Zn5GaAl6 (space group C2/m) was studied in r2SCAN meta-GGA, where its electrons per atom (filled shells, Al 3p) equals 2.5 and its band centre from the Fermi level (filled shells, Al 3p) equals -4.65 eV.
Within r2SCAN+rVV10, Ba5P4 (space group Cmce) is found to have an electrons per atom (filled shells, Ba 5p) of 6.0, a band centre from the valence band top (filled shells, Ba 5p) of -13.28 eV, an electrons per atom (filled shells, P 3p) of 4.7 and a band centre from the valence band top (filled shells, P 3p) of -1.44 eV.